{"formula": "MgPb3SnSe5", "sg": "R3m", "xc": "DFT (r2SCAN)", "electron effective mass [m_e]": 0.24}
{"formula": "Bi(HF)(BF4)2F", "sg": "P21/m", "xc": "r2SCAN+rVV10", "electron effective mass [m_e]": 3.20}